First-principles data

DFT-r2SCAN gives LaRhCuSn2 in P4/nmm a unit-cell volume of 218.1 Å³ and a number of atoms in the cell of 10.

DFT-r2SCAN gives B2 Co1 Fe1 La1 in I-4m2 a unit cell volume (Z = 2) of 134.0 Å³ and a volume per atom of 13.40 Å³.

DFT-r2SCAN gives WInO4 in Cmmm a unit cell volume of 144.4 Å³ and a number of atoms in the cell of 12.

MACE-MPA-0 (machine-learned potential) gives Co4 Fe3 Pt3 in P3m1 a unit-cell volume (10 atoms) of 130.9 Å³.

DFT-PBEsol predicts that Ca1 I1 Na1 Te1 in R3m has a unit cell volume (hexagonal axes, 12 atoms) of 394.9 Å³ and a volume per atom of 32.91 Å³.

DFT-r2SCAN predicts that Cu2ZnB2S5 in C2 has a cell volume of 301.6 Å³ and a number of atoms in the cell of 20.

DFT-PBE predicts that Mg2 S6 Se1 Zn5 in R3m has a cell volume V (hexagonal axes) of 901.1 Å³ and a number of atoms in the cell of 42.

DFT-PBEsol gives Sn1 Zn2 Zr3 in P4/mmm a unit cell volume (Z = 1) of 114.2 Å³.

SevenNet-0 (machine-learned potential) predicts that nickel tantalate (NiTa2O6) in P42/mnm has a cell volume of 209.8 Å³ and a number of formula units Z of 2.

DFT-HSE06 predicts that Ag2 Ca1 Ge2 in I4/mmm has a unit cell volume of 206.2 Å³, a number of formula units Z of 2 and a volume per atom of 20.62 Å³.

r²SCAN+rVV10 gives Cu2 Hg1 Se2 Sn1 Te2 in C2 a volume of the unit cell (16 atoms) of 431.0 Å³.

r²SCAN+rVV10 gives As4 Mg1 Sn2 Zn1 in I-4 a unit cell volume of 418.4 Å³ and a number of formula units Z of 2.

DFT-r2SCAN predicts that AlB2-type niobium diboride in P6/mmm has a cell volume (3 atoms) of 27.72 Å³ and a volume per atom of 9.240 Å³.

r²SCAN+rVV10 gives lead tellurate (PbTeO4) in C2/c a unit cell volume of 317.8 Å³ and a number of formula units Z of 4.

DFT-r2SCAN gives Ca3Mg2As2S2 in P21/m a conventional cell volume of 1672 Å³ and a number of formula units Z of 8.

DFT (LDA) gives Ba2HfPbO6 in P4/mmm a conventional cell volume of 147.6 Å³, a number of formula units Z of 1 and a volume per atom of 14.76 Å³.

PET-MAD-S 1.6 (machine-learned potential) gives lithium stannate (Li2SnO3) in Cmc21 a cell volume (Z = 4) of 286.5 Å³ and a volume per atom of 11.94 Å³.

r²SCAN+rVV10 predicts that MgBe2Se3 in Cc has a unit cell volume (Z = 4) of 474.0 Å³.

DFT-r2SCAN predicts that C7N in R3m has a cell volume V (hexagonal axes, 24 atoms) of 211.4 Å³.

DFT-PBEsol gives As4 Hf1 Zr1 in Pmn21 a unit cell volume of 221.7 Å³ and a number of formula units Z of 2.

DFT-r2SCAN gives elpasolite Rb2KScF6 a unit cell volume (Z = 4) of 734.0 Å³.

DFT-r2SCAN gives Sn in Pm-3m a volume of the conventional unit cell of 28.63 Å³ and a number of atoms in the cell of 1.

DFT-PBEsol gives Pb1 S2 Sn1 in P4/mmm a cell volume of 98.89 Å³ and a number of atoms in the cell of 4.

optB88-vdW predicts that NiAs-type titanium arsenide in P63/mmc has a unit cell volume (4 atoms) of 71.37 Å³ and a volume per atom of 17.84 Å³.

rigid-ion Morse (force field) predicts that BaSrTi2O6 in Fm-3m has a unit-cell volume of 498.5 Å³ and a number of atoms in the cell of 40.

DFT-r2SCAN gives Au1 Cu3 in Pmmm a cell volume (Z = 1) of 52.27 Å³.

DFT-PBEsol gives Pb2Zn2S3Se in R3m a unit cell volume (hexagonal axes) of 629.4 Å³ and a number of atoms in the cell of 24.

DFT-PBEsol gives face-centered cubic elemental silver a unit-cell volume (4 atoms) of 66.55 Å³ and a volume per atom of 16.64 Å³.

rev-vdW-DF2 predicts that Ge2SbPTe5 in P3m1 has a unit cell volume (Z = 1) of 252.8 Å³ and a volume per atom of 28.09 Å³.

PET-OMat-S (machine-learned potential) gives B4 C2 Rh4 U1 Y1 in Cmmm a unit cell volume of 295.9 Å³ and a number of atoms in the cell of 24.

DFT-r2SCAN predicts that Lu1 Mo4 Na5 O16 in I41/a has a unit cell volume of 1445 Å³ and a number of atoms in the cell of 104.

rev-vdW-DF2 gives Pt3 Se8 Ti1 in P2/m a cell volume V of 255.2 Å³ and a number of formula units Z of 1.